First-principles data

* Tl2Fe3S4 (C2/m), neutral Tl vacancy, 36-atom cell, from the pure elements: PBEsol (remark: doubtful: the cells may be in different spin or electronic states, so their differences needn't come from the stated change) energy of formation 0.20 eV
* CrIr2Rh (#119), neutral Rh vacancy, 32-atom cell, from the pure elements: r2SCAN energy of formation 2.47 eV
* double perovskite Sr2InTaO6, neutral Sr vacancy, Sr-rich: r2SCAN energy of formation 9.97 eV
* HfTa2Nb2C5 (#166), neutral Hf vacancy, 40-atom cell, from the pure elements: PBEsol energy of formation 7.02 eV